First-principles data

La₃Ge₂ [P4/mbm, #127]
functional: r2SCAN
remark: metallic, and in good metals electrons carry most of the heat
Θ_D: 240 K
minimum phonon thermal conductivity: 0.50 W m⁻¹ K⁻¹